Calculations on La₅GeBi₄ (I4/m) with r2SCAN+rVV10 yield an imaginary dielectric function ε2 (interband only) at 3 eV of 10 and an imaginary dielectric function ε2 (interband only) at 5 eV of 11. Calculations on GaPd₆Sr₂Ge (C2/m) with DFT (r2SCAN) yield an imaginary dielectric function ε2 (interband only) at 0.5 eV of 49, an imaginary dielectric function ε2 (interband only) at 0.75 eV of 32, an imaginary dielectric function ε2 (interband only) at 1 eV of 22, an imaginary dielectric function ε2 (interband only) at 1.25 eV of 17, an imaginary dielectric function ε2 (interband only) at 1.5 eV of 15 and an imaginary dielectric function ε2 (interband only) at 2 eV of 17. With DFT (r2SCAN), we obtain for SnAl₃Mg₂ (R-3m) an imaginary dielectric function ε2 (interband only) at 0.5 eV of 97, an imaginary dielectric function ε2 (interband only) at 0.75 eV of 78, an imaginary dielectric function ε2 (interband only) at 1 eV of 75, an imaginary dielectric function ε2 (interband only) at 1.25 eV of 50, an imaginary dielectric function ε2 (interband only) at 1.5 eV of 41 and an imaginary dielectric function ε2 (interband only) at 2 eV of 30. Calculations on ordered Ba₀.₅Sr₂.₅Bi₂ (C2/m) with r2SCAN+rVV10 yield an imaginary dielectric function ε2 (interband only) at 0.5 eV of 1.4, an imaginary dielectric function ε2 (interband only) at 0.75 eV of 1.6, an imaginary dielectric function ε2 (interband only) at 1 eV of 2.0, an imaginary dielectric function ε2 (interband only) at 1.25 eV of 2.3, an imaginary dielectric function ε2 (interband only) at 1.5 eV of 3.8 and an imaginary dielectric function ε2 (interband only) at 2 eV of 7.7. Calculations on Cu₂IrMg₃ (P-3m1) with DFT (r2SCAN) yield an imaginary dielectric function ε2 (interband only) at 3 eV of 7.4 and an imaginary dielectric function ε2 (interband only) at 5 eV of 3.7. Calculations on Ra₄TeI₅ (Immm) with r2SCAN+rVV10 yield an imaginary dielectric function ε2 (interband only) at 3 eV of 0.17 and an imaginary dielectric function ε2 (interband only) at 5 eV of 2.8. With DFT (r2SCAN), we obtain for Ga₄NbTi₅ (P4/mmm) an imaginary dielectric function ε2 (interband only) at 3 eV of 15 and an imaginary dielectric function ε2 (interband only) at 5 eV of 10. Calculations on RhMnCrGe (F-43m) with DFT (r2SCAN) yield an imaginary dielectric function ε2 (interband only) at 0.5 eV of 25, an imaginary dielectric function ε2 (interband only) at 0.75 eV of 16, an imaginary dielectric function ε2 (interband only) at 1 eV of 15, an imaginary dielectric function ε2 (interband only) at 1.25 eV of 13, an imaginary dielectric function ε2 (interband only) at 1.5 eV of 14 and an imaginary dielectric function ε2 (interband only) at 2 eV of 18.